Computed values

| Compound | Space group | Method | Result |
|---|---|---|---|
| K<sub>5</sub>PS | P4/mmm | SevenNet-l3i5 (machine-learned potential) | unit cell volume (7 atoms) 229.3 Å³ |
| K2Si2O5 | I41/a | DFT-PBEsol | unit cell volume 1177 Å³; number of atoms in the cell 72; volume per atom 16.35 Å³ |
| SmBiO2Br2 | P4mm | DFT-PBEsol | volume of the unit cell 121.5 Å³; number of formula units Z 1 |
| Na<sub>2</sub>AuCuTe<sub>2</sub> | P-6m2 | DFT-r2SCAN | cell volume V (6 atoms) 152.1 Å³ |
| Nb3Cr8Zn | P3m1 | DFT-HSE06 | volume of the unit cell 158.8 Å³; number of formula units Z 1; volume per atom 13.23 Å³ |
| FeCoNi<sub>2</sub> | R3m | DFT-PBEsol | unit-cell volume (hexagonal axes, 24 atoms) 258.5 Å³; volume per atom 10.77 Å³ |
| Mg<sub>2</sub>GeO<sub>4</sub> | Fd-3m | optB88-vdW | conventional cell volume 585.9 Å³; number of atoms in the cell 56; volume per atom 10.46 Å³ |
| In<sub>5</sub>GaAl<sub>2</sub>P<sub>6</sub>As<sub>2</sub> | Cm | DFT-PBE | unit cell volume 798.1 Å³; number of atoms in the cell 32 |
| B<sub>2</sub>InP<sub>2</sub>As | Pmm2 | DFT-r2SCAN | unit-cell volume (Z = 2) 195.6 Å³; volume per atom 16.30 Å³ |
| K2SiGeH6 | Pm | DFT-r2SCAN | volume of the conventional unit cell 164.8 Å³; number of atoms in the cell 10 |
| Li<sub>2</sub>HgSiSe<sub>4</sub> | I-42m | DFT-r2SCAN | cell volume V (Z = 2) 384.0 Å³ |
| Sn<sub>2</sub>Te<sub>5</sub> | C2/m | DFT-r2SCAN | conventional cell volume (14 atoms) 515.9 Å³; volume per atom 36.85 Å³ |
| CaLa<sub>5</sub> | P-62m | DFT-r2SCAN | cell volume (Z = 1) 232.3 Å³ |
| TiNbRu2 | P4/mmm | DFT-r2SCAN | volume of the unit cell (4 atoms) 60.16 Å³ |
| VBGe<sub>2</sub> | P3m1 | DFT (LDA) | cell volume (Z = 1) 57.31 Å³ |
| diamond-cubic Ge | Fd-3m | DFT-r2SCAN | cell volume (8 atoms) 183.2 Å³; volume per atom 22.90 Å³ |
| Tb<sub>2</sub>MgNi<sub>2</sub> | P4/mbm | DFT-r2SCAN | unit-cell volume (10 atoms) 200.5 Å³ |
| Rb<sub>2</sub>Pt(CN)<sub>4</sub> | Imma | r2SCAN+rVV10 | cell volume V 894.1 Å³; number of formula units Z 4; volume per atom 20.32 Å³ |
| 4H-Ag | - | EAM (force field) | cell volume V (4 atoms) 68.21 Å³; volume per atom 17.05 Å³ |
| Pb4CdSe2Te3 | R3m | GFN1-xTB (tight binding) | volume of the unit cell (hexagonal axes) 845.9 Å³; number of atoms in the cell 30 |
| Ba<sub>2</sub>PSbO<sub>6</sub> | Fm-3m | SevenNet-l3i5+D3(BJ) (machine-learned potential) | unit cell volume 529.0 Å³; number of formula units Z 4; volume per atom 13.23 Å³ |
| CsRbTe | P4/nmm | PET-OMAD-S (machine-learned potential) | volume of the conventional unit cell (6 atoms) 318.8 Å³; volume per atom 53.13 Å³ |
| tetradymite-type Sb2Te2Se | R-3m | vdW-DF3-opt2 | cell volume V (hexagonal axes) 460.7 Å³; number of formula units Z 3 |
| NbCo<sub>4</sub>Al | F-43m | MACE-MPA-0 (machine-learned potential) | unit-cell volume 292.3 Å³; number of formula units Z 4 |
| SrCoGaO<sub>6</sub> | P-31c | DFT-r2SCAN | cell volume (18 atoms) 233.8 Å³; volume per atom 12.99 Å³ |
| Ta2AsP | Imm2 | DFT-PBE | volume of the unit cell 134.0 Å³; number of formula units Z 2 |
| NbVO5 | P4/n | DFT-r2SCAN | cell volume V (14 atoms) 184.4 Å³ |
| Sr<sub>2</sub>ZnIn | Fm-3m | DFT-r2SCAN | unit cell volume (16 atoms) 507.0 Å³ |
| K<sub>2</sub>NbOBr<sub>5</sub> | Imm2 | optB86b-vdW | unit cell volume (18 atoms) 534.2 Å³ |
| MnTiTe<sub>2</sub> | P6<sub>3</sub>/mmc | r2SCAN+rVV10 | unit-cell volume 185.8 Å³; number of formula units Z 2 |
| Pb<sub>3</sub>ZnSTe<sub>2</sub>Se | Pm | r2SCAN+rVV10+SOC | unit cell volume 241.8 Å³; number of formula units Z 1 |
| Te-I | - | PET-OMat-S (machine-learned potential) | unit cell volume 105.5 Å³; number of atoms in the cell 3 |